AM05 gives A15 Nb3Te a unit-cell volume of 142.7 Å³ and a number of atoms in the cell of 8.
PET-OMAD-S (machine-learned potential) predicts that In3GaNAs3 (space group Pmm2) has a unit cell volume of 185.5 Å³, a number of formula units Z of 1 and a volume per atom of 23.18 Å³.
r2SCAN predicts that Ra2SiS4 (space group Pnma) has a conventional cell volume (28 atoms) of 782.9 Å³.
PBEsol gives Ag3SbO4 (space group P-43n) a volume of the unit cell (16 atoms) of 238.3 Å³.